We ran DFT-r2SCAN on orthorhombic BaP6N12H4 (Fmm2) and found that its energy above hull is 0.0 meV/atom, its cohesive energy is 4.56 eV/atom and its density is 3.19 g/cm³.
When monoclinic C4H14CdCl4N2 (P2_1/c) is calculated with r2SCAN+rVV10, the energy above hull is 48 meV/atom, the cohesive energy is 3.73 eV/atom and the density is 2.18 g/cm³.
We ran r2SCAN+rVV10 on triclinic GeI4O12 (P-1) and found that its energy above hull is 20 meV/atom, its cohesive energy is 3.15 eV/atom, its density is 5.24 g/cm³ and its formation energy with spin-orbit coupling is -0.539 eV/atom.
We ran DFT-r2SCAN on monoclinic ErLi2SbS4 (P2/m) (remark: 4f levels left out) and found that its energy above hull is 30 meV/atom, its density is 4.43 g/cm³ and its formation energy with spin-orbit coupling is -1.424 eV/atom.